| crystal | symmetry | theory | lowest optical phonon at the zone centre (negative if imaginary) [cm⁻¹] |
|---|---|---|---|
| Ag2LaY | Fm-3m | DFT-PBEsol | 60.42 |